Computed values

| formula | functional | remark | Schottky barrier height for electrons [eV] | Schottky barrier height for holes [eV] |
|---|---|---|---|---|
| tetragonal Ti5Se4(110)/tetragonal Li2CN2(100) Schottky contact | r²SCAN+rVV10 with HSE06 band edges | this method failed a lab check: a barrier's change between two metals on one substrate | 1.84 | 3.07 |
| K on c-BN(110) | r²SCAN with HSE06 band edges | this method failed its lab check | 1.29 | 4.49 |
| 1L GeS/ZrC(100) | r²SCAN+rVV10 with HSE06 band edges | the sheet didn't stay whole; this method failed a lab check: a barrier's change between two contacts, against spectra | 1.32 | 1.07 |
| cubic HfRu(100)/monoclinic Al2O3(100) Schottky contact | r²SCAN+rVV10 with HSE06 band edges | this method failed a lab check: a barrier's change between two metals on one substrate | 1.30 | 5.34 |